* Y2PtSi (yttrium platinum silicide) (#11), (001) facet, 14.6 Å thick film: DFT (r2SCAN) E_surf 1.31 J/m2
* CuTi4Se8 (copper titanium selenide) (#164), (0001) facet: DFT (PBEsol) E_surf 0.25 J/m2
* La(H2PO2)3·H2O (#2), (010) facet, a half layer of H termination above O: r²SCAN+rVV10 E_surf 0.31 J/m2
* NiAs-type PbPt, (10-10) facet, Pb termination above 2 Pt: DFT (r2SCAN) E_surf 0.73 J/m2
* Y-Ti-Mo-Fe compound YTi3Mo2Fe12 (#189), (10-11) facet: DFT (r2SCAN) E_surf 2.28 J/m2
* Ca-La-Rh compound Ca2LaRh (#63), (010) facet, La termination above 2 Ca: DFT (r2SCAN) E_surf 0.48 J/m2
* CdPSb (#5), (11-2) facet: r²SCAN+rVV10 E_surf 0.59 J/m2
* TaAlB (tantalum aluminum boride) (#63), (100) facet, 6.6 Å thick film: DFT (r2SCAN) E_surf 2.98 J/m2
* Cu3GaTe4 (I-42m), (211) surface: r²SCAN+rVV10 E_surf 0.58 J/m2
* AsCd2InS2 (#36), (010) facet: r²SCAN+rVV10 E_surf 0.53 J/m2
* Nb-Ru compound Nb3Ru (#123), (201) facet: DFT (r2SCAN) E_surf 2.69 J/m2
* SrCa2Ir (Cmcm), (001) surface, 18.4 Å film: mBEEF (remark: doubtful: it includes the strain energy of another functional's geometry) E_surf 0.45 J/m2
* Ba2GeP2 (#14), (010) facet, Ge termination above 2 P: r²SCAN+rVV10 E_surf 0.83 J/m2
* NiRh3Al5O (nickel rhodium aluminum oxide) (#119), (118) facet, NM calculation: DFT (r2SCAN) (remark: perhaps lowered by a distortion) E_surf 2.16 J/m2
* Sc3Ir4Al (Pmmm), (010) surface: DFT (r2SCAN) E_surf 2.15 J/m2
* Rb4HfO4 (rubidium hafnium oxide) (#2), (101) facet: DFT (r2SCAN) E_surf 0.30 J/m2